Simulation summary

- Nb2VRh in P4/mmm, #123: HSE06 unit cell volume 62.00 Å³, number of formula units Z 1
- GaAl2As3 in Imm2, #44: r2SCAN unit cell volume (12 atoms) 274.0 Å³, volume per atom 22.84 Å³